First-principles data

rhombohedral Mn₃PS₈ in R3̄m by r²SCAN+rVV10 => energy above hull 29 meV/atom, cohesive energy 3.86 eV/atom, density 3.41 g/cm³
tetragonal Cu₂MgSnSe₄ in I4̄, aluminum at the magnesium position (Al_Mg) by DD-RSH-CAM => transition level above valence band (+1/0) 1.34 eV, transition level below conduction band (+1/0) 0.01 eV
monoclinic Ba₂CN₂I₂ in C2/m, (010) facet, 9.5 Å film by HISS => surface ionization energy 5.95 eV
ZnCN2 in I-42d, Cu on Zn's site by r²SCAN with HSE06 band edges => unpaired electrons (charge +1) 2, unpaired electrons (charge 0) 1, unpaired electrons (charge -1) 0.00
Fm-3m CaF2(110) on F-43m TmNiSb(110) by r²SCAN+rVV10 => work of separation 0.817 J/m², shortest distance across 2.21 Å, interface dipole -2.72 eV
tetragonal YCoSi₃ in I4mm by r2SCAN => reflectance (450 nm) 55 %, reflectance (550 nm) 56 %, reflectance (633 nm) 58 %, reflectance (650 nm) 58 %
rhombohedral Na₄In₃RuO₈ in R3̄m, Mössbauer hyperfine parameters of 99Ru by r2SCAN => isomer shift against Ru metal (Ru) -0.64 mm/s, quadrupole coupling (Ru) 1.37 mm/s, field gradient Vzz (Ru) 17.7 ×10²¹ V/m², field gradient's asymmetry (Ru) 0.00
orthorhombic BaNdGaO₄ in P2₁2₁2₁, at 600 K by r2SCAN => lattice thermal conductivity (a) 1.7 W/(m K), lattice thermal conductivity (b) 1.6 W/(m K), lattice thermal conductivity (c) 1.7 W/(m K)
monoclinic CuUO₄ in P2₁/c by r2SCAN => rms displacement along one axis at 298 K (Cu) 0.084 Å, rms displacement along one axis at 298 K (U) 0.063 Å, rms displacement along one axis at 298 K (O) 0.098 Å
monoclinic Cs₅F₄Cl in C2/m, +1.12% shear strain between [100] and [010] by PET-MAD-S 1.6 (machine-learned potential) => energy relative to the unstrained cell 0.203 meV/atom, shear stress 0.183 GPa
Al6As5Sb in Pmm2 by r2SCAN => lattice constant a 4.073 Å, lattice constant b 12.24 Å, lattice constant c 5.751 Å
tetragonal BeMn₃Te₄ in P4̄m2 by HSE06 => net magnetic moment 0.00 μB per atom
NaCuZnSnSe4 in I-4 by r2SCAN => volume 25.7 Å³ per atom
monoclinic In₅Se in C2/m by r2SCAN => width of hyperbolic range 0.00 eV, mean interband ε2 from 800 to 2500 nm 54
tetragonal NbAu₈ in I4/mmm by r2SCAN => volume 17.6 Å³ per atom
GeSi4C4Sn in P3m1 by LDA => volume 12.8 Å³ per atom